DFT results

compound & symmetry & functional & remark & result \\
\hline
rutile niobium(IV) oxide & No. 136 & PET-OMAD-S (machine-learned potential) & - & cell volume V (Z = 2) 70.02 Å³ \\
thorium disilicide & No. 191 & PET-OMat-S (machine-learned potential) & - & cell volume V (Z = 1) 61.45 Å³ \\
Zn2SSe & I212121 & PBEsol & - & cell volume V (32 atoms) 664.3 Å³; volume per atom 20.76 Å³ \\
Sc$_{3}$Sb & No. 223 & PET-MAD-S 1.6 (machine-learned potential) & - & cell volume V (8 atoms) 180.2 Å³ \\
CuSO$_{3}$ & No. 11 & PBE+D3(BJ) & - & cell volume V 242.0 Å³; number of atoms in the cell 20 \\
barium manganese tetrafluoride & No. 36 & r2SCAN+U & - & cell volume V 382.6 Å³; number of formula units Z 4 \\
In$_{4}$GaP$_{4}$Sb & No. 44 & r2SCAN & - & cell volume V (20 atoms) 525.3 Å³ \\
Fe3Ni & R-3m & MS0 & - & cell volume V (hexagonal axes, 12 atoms) 135.3 Å³ \\
CuV$_{2}$Se$_{4}$ & No. 12 & MACE-MPA-0 (machine-learned potential) & - & cell volume V (Z = 2) 261.3 Å³; volume per atom 18.66 Å³ \\
titanium(IV) selenide & No. 11 & HSE06 & doubtful: it relaxed to a cell whose proportions differ from the given one's by over 8% & cell volume V (Z = 2) 148.3 Å³ \\
MgZn$_{2}$S$_{3}$ & No. 156 & MACE-MPA-0 (machine-learned potential) & - & cell volume V 254.5 Å³; number of formula units Z 2 \\
Cd$_{2}$Zn$_{2}$S$_{3}$Se & No. 156 & PBEsol & - & cell volume V 181.5 Å³; number of atoms in the cell 8; volume per atom 22.69 Å³ \\